[PET-OMat-S (machine-learned potential)] Al₂Cd [No. 164]: unit cell volume = 56.23 Å³, number of formula units Z = 1